Computed values

PET-OMat-S (machine-learned potential) run on HgSnBi2 in P4/mmm finished: cell volume V = 121.5 Å³, number of atoms in the cell = 4, volume per atom = 30.38 Å³
DFT (LDA) run on InHF2 in C2/m finished: cell volume V (Z = 2) = 139.9 Å³
rev-vdW-DF2 run on Hf2TaAl in No. 123 finished: cell volume V (4 atoms) = 76.31 Å³
r2SCAN+rVV10 run on K3NaP6 in No. 22 finished: cell volume V = 1050 Å³, number of formula units Z = 4
r2SCANh run on SrHgTi2O6 in P42mc finished: cell volume V (Z = 4) = 464.0 Å³
DFT-r2SCAN run on ScZrFe3Al in No. 186 finished: cell volume V = 182.9 Å³, number of formula units Z = 2, volume per atom = 15.24 Å³
DFT-r2SCAN run on cubic TiS2 in No. 227 finished: cell volume V (Z = 16) = 943.7 Å³
DFT-r2SCAN run on Co4VN5 in No. 82 finished: cell volume V (Z = 2) = 203.6 Å³, volume per atom = 10.18 Å³
DFT-PBE run on TaWMo2As4 in No. 25 finished: cell volume V = 133.7 Å³, number of atoms in the cell = 8
r2SCAN+U run on MnWO3F3 in P1 finished: cell volume V = 104.2 Å³, number of formula units Z = 1, volume per atom = 13.02 Å³
HSEsol run on CuHgAs in No. 186 (remark: doubtful: it relaxed to a cell whose proportions differ from the given one's by over 8%) finished: cell volume V (6 atoms) = 124.1 Å³
r2SCAN+U+rVV10 run on MnTiI5 in No. 2 finished: cell volume V = 495.7 Å³, number of atoms in the cell = 14, volume per atom = 35.41 Å³